Calculated properties

Th3HgC (No. 221) was studied in r2SCAN meta-GGA, where its L* value equals 83, its CIE a* equals -3, its colour coordinate b* equals 3 and its CIELAB chroma C* equals 4.
The (100) surface of LaPdAl2 (No. 63) (LaPdAl2-terminated, with LaPdAl2 beneath) was studied in r2SCAN meta-GGA, where its change in distance of the outermost La atoms from the slab midplane on relaxation equals -0.12 Å, its change in distance of the outermost Pd atoms from the slab midplane on relaxation equals -0.07 Å and its change in distance of the outermost Al atoms from the slab midplane on relaxation equals 0.03 Å.
Zr3P4 (No. 220) was studied in r2SCAN meta-GGA, where its DOS within ~0.4 eV of EF equals 0.190 states/eV per atom.
ScZn2In (Amm2) was studied in r2SCAN meta-GGA, where its 450 nm reflectance equals 54 %, its 550 nm reflectance equals 58 %, its 633 nm reflectance equals 60 % and its 650 nm reflectance equals 60 %.
Within HSE06 hybrid DFT, a neutral vacant S site (site 2 of 2) in a sheet of Pt3TeS4Se (36-atom supercell) is found to have a calculated largest gap near EF of 1.314 eV and a calculated gap between the highest occupied and lowest unoccupied levels of 1.314 eV.
Within r2SCAN+rVV10, RuSn (No. 221) is found to have a calculated energy band gap of 0.00 eV.
BiAlAsO6 (No. 163) was studied in HSE06 + spin-orbit coupling, where its intrinsic a-axis conductivity per unit relaxation time (σa/τ) at room temperature equals 86 ×10¹⁸ per Ω m s, its intrinsic a-axis conductivity per unit relaxation time (σa/τ) at T = 600 K equals 110 ×10¹⁸ per Ω m s, its intrinsic a-axis conductivity per unit relaxation time (σa/τ) at T = 900 K equals 120 ×10¹⁸ per Ω m s, its intrinsic electrical conductivity in the c direction divided by the relaxation time at room temperature equals 190 ×10¹⁸ per Ω m s, its intrinsic electrical conductivity in the c direction divided by the relaxation time at 600 K equals 220 ×10¹⁸ per Ω m s and its intrinsic electrical conductivity in the c direction divided by the relaxation time at 900 K equals 240 ×10¹⁸ per Ω m s.
Within r2SCAN meta-GGA, Sr2AuGeSi2 (No. 69) is found to have a wavelength of the dip in reflectivity of 620 nm and a minimum reflectance of the dip of 39 %.
Within r2SCAN+rVV10, Tl2AuAsSe4 (No. 5) is found to have an electric field gradient Vzz at As of -4.25 ×10²¹ V/m², an As-site field-gradient asymmetry parameter of 0.37, a magnitude of e²qQ/h at the As site of 31.9 MHz and an As NQR frequency ν_NQR (highest line) of 16.3 MHz.
P2O5 (No. 62) was studied in r2SCAN+rVV10, harmonic, where its lowest zone-centre optical mode frequency calculated with r2SCAN (negative if imaginary) equals 27 cm^-1, its r2SCAN maximum zone-center phonon frequency without the nonanalytic correction equals 1429 cm^-1, its minimum r2SCAN phonon frequency at cell-doubling zone-boundary points (negative if imaginary) equals 22 cm^-1 and its maximum phonon frequency (r2SCAN) equals 1429 cm^-1.
RbAgSeCl6 (No. 149) was studied in r2SCAN+rVV10, where its electric field gradient Vzz at Rb equals -1.85 ×10²¹ V/m², its Rb-site field-gradient asymmetry parameter equals 0.00, its magnitude of e²qQ/h at the Rb site equals 5.99 MHz, its Rb NQR frequency ν_NQR (highest line) equals 2.99 MHz, its electric field gradient Vzz at Ag equals 2.56 ×10²¹ V/m² and its Ag-site field-gradient asymmetry parameter equals 0.00.
Pt5AgP (No. 123) was studied in PBEsol + spin-orbit coupling, where its phonon energy at 50% accumulation of the 77 K electrical resistivity equals 10 meV.
Within r2SCAN with hybrid band edges, a-Ba0.6Si0.4O1.2N0.13 in contact with GaSb (remark: a learned potential made the glass; this method failed its lab check) is found to have an electron tunneling barrier of 2.259 eV and a hole tunneling barrier of 2.406 eV.
Within PET-OMAD-S (machine-learned potential), TiOsIrIn (No. 216) is found to have a K0 of 226 GPa.
Within HSE06 + spin-orbit coupling, free holes in InSn2Br5 (No. 140) is found to have a largest ratio of power factor to scattering time at room temperature of 22 ×10¹⁰ W/(m K² s), a largest ratio of power factor to scattering time at 600 K of 33 ×10¹⁰ W/(m K² s) and a largest ratio of power factor to scattering time at 900 K of 35 ×10¹⁰ W/(m K² s).
Within HSE06 hybrid DFT, Ba4PbO5 (No. 79) is found to have a calculated energy band gap of 3.37 eV.
CdZnSb3As (P21/c) was studied in strained cells' levels (r2SCAN, without spin-orbit coupling), where its CBM deformation potential E_def equals 2.1 eV.
Within r2SCAN+rVV10, Heusler Co2MnSi (No. 225) is found to have a mass per unit volume of 7.73 g/cc, an energy relative to the most stable decomposition products of -124 meV/atom, an E_coh of 5.06 eV per atom and an electronic density of states at the Fermi level N(EF) of 0.28 per eV per atom.
Within r2SCAN's bands fitted to HSE06's (with spin-orbit coupling), MoO3 (No. 197) (temperature: 900, bands: hse06, carriers: electrons, doping: 19) is found to have an Eg used (HSE06+SOC) of 2.78 eV.
RbScCl4 (No. 60) was studied in r2SCAN+rVV10, where its energy above the ground-state hull equals 39 meV/atom, its E_coh equals 4.17 eV per atom and its mass per unit volume equals 2.32 g/cc.
Within r2SCAN meta-GGA, BaZrN2 (No. 129) is found to have a VB1–VB2 splitting of 0.00 eV.
Within r2SCAN meta-GGA, Gd2O2Te (No. 139) is found to have a one-dimensional rms displacement of Gd atoms at 0 K of 0.032 Å, a one-dimensional rms displacement of O atoms at 0 K of 0.054 Å and a one-dimensional rms displacement of Te atoms at 0 K of 0.042 Å.
Within HSE06 hybrid DFT, Zn substituting for Al complexed with the H interstitial in w-AlN is found to have a metastable transition level ε(0/−) measured from the VBM of 5.27 eV, a metastable transition level ε(0/−) measured down from the CBM of 0.33 eV, a metastable transition level ε(−/2−) measured from the VBM of 2.88 eV and a metastable transition level ε(−/2−) measured down from the CBM of 2.72 eV.
YCrB4 (No. 55) was studied in r2SCAN meta-GGA, where its 450 nm reflectance equals 47 %, its 550 nm reflectance equals 48 %, its 633 nm reflectance equals 49 % and its 650 nm reflectance equals 49 %.